Within DFT (r2SCAN), rhombohedral AgPb$_2$IrO$_6$ (R3) is found to have a worst-axis ρ$_{0λ}$ of 217 ×10⁻¹⁶ Ω m².
Within DFT (r2SCAN), orthorhombic FeNiGaAl (Pmmm) is found to have a worst-axis ρ$_{0λ}$ of 41.4 ×10⁻¹⁶ Ω m².
Within DFT (r2SCAN), monoclinic Gd$_5$C$_6$Cl$_3$ (C2/m) is found to have a worst-axis ρ$_{0λ}$ of 85.7 ×10⁻¹⁶ Ω m² and a spin polarisation of the current of -4 %.
LaRh3Pd2 (P6/mmm) was studied in DFT (r2SCAN), where its worst-axis ρ$_{0λ}$ equals 11.3 ×10⁻¹⁶ Ω m².
Within DFT (r2SCAN), BaAg7Zn5 (Imm2) is found to have a worst-axis ρ$_{0λ}$ of 15.5 ×10⁻¹⁶ Ω m².
monoclinic Y$_2$Ta$_3$Si$_4$ (P2$_1$/c) was studied in DFT (r2SCAN), where its worst-axis ρ$_{0λ}$ equals 31.6 ×10⁻¹⁶ Ω m².
La6IrPd5 (Immm) was studied in DFT (r2SCAN), where its worst-axis ρ$_{0λ}$ equals 15.8 ×10⁻¹⁶ Ω m².
Within DFT (r2SCAN), Ti4CoGa3 (Pmm2) is found to have a worst-axis ρ$_{0λ}$ of 105 ×10⁻¹⁶ Ω m².
orthorhombic TbAgAs$_2$ (Pnma) was studied in DFT (r2SCAN), where its worst-axis ρ$_{0λ}$ equals 543 ×10⁻¹⁶ Ω m².
Within DFT (r2SCAN), monoclinic Nb$_2$V$_3$As$_2$ (C2/m) is found to have a worst-axis ρ$_{0λ}$ of 20.6 ×10⁻¹⁶ Ω m² and a spin polarisation of the current of -14 %.
Within DFT (r2SCAN), LaNiPtAl5 (Imm2) is found to have a worst-axis ρ$_{0λ}$ of 20.1 ×10⁻¹⁶ Ω m².
MgIrIn (Fddd) was studied in DFT (r2SCAN), where its worst-axis ρ$_{0λ}$ equals 41.2 ×10⁻¹⁶ Ω m².
Ti5RhPt2 (P-4m2) was studied in DFT (r2SCAN), where its worst-axis ρ$_{0λ}$ equals 25.6 ×10⁻¹⁶ Ω m².
Within DFT (r2SCAN), orthorhombic BaLaZn$_{10}$ (Pmmm) is found to have a worst-axis ρ$_{0λ}$ of 22.9 ×10⁻¹⁶ Ω m².
hexagonal CaHgPb (P6$_3$/mmc) was studied in DFT (r2SCAN), where its worst-axis ρ$_{0λ}$ equals 32.6 ×10⁻¹⁶ Ω m².
Ta2SnB (P63/mmc) was studied in DFT (r2SCAN), where its worst-axis ρ$_{0λ}$ equals 22.8 ×10⁻¹⁶ Ω m².
Sc5Ag (Cm) was studied in DFT (r2SCAN), where its worst-axis ρ$_{0λ}$ equals 117 ×10⁻¹⁶ Ω m².
Within DFT (r2SCAN), orthorhombic MnPd$_4$Ag (Pmmm) is found to have a worst-axis ρ$_{0λ}$ of 19.6 ×10⁻¹⁶ Ω m².
Within DFT (r2SCAN), orthorhombic Y$_2$Al$_3$Sn (Pmm2) is found to have a worst-axis ρ$_{0λ}$ of 28.9 ×10⁻¹⁶ Ω m².
Within r2SCAN+rVV10, CuTeSe2 (Cm) is found to have a worst-axis ρ$_{0λ}$ of 262 ×10⁻¹⁶ Ω m².
Ce2WMoN6 (P21/c) was studied in DFT (r2SCAN), where its worst-axis ρ$_{0λ}$ equals 20.0 ×10⁻¹⁶ Ω m².
Pt2RhTe6 (C2/m) was studied in r2SCAN+rVV10, where its worst-axis ρ$_{0λ}$ equals 47.3 ×10⁻¹⁶ Ω m².
orthorhombic LaIrZn (Pnma) was studied in DFT (r2SCAN), where its worst-axis ρ$_{0λ}$ equals 37.3 ×10⁻¹⁶ Ω m².
Within DFT (r2SCAN), orthorhombic Sc$_2$IrCuIn$_4$ (Amm2) is found to have a worst-axis ρ$_{0λ}$ of 33.5 ×10⁻¹⁶ Ω m².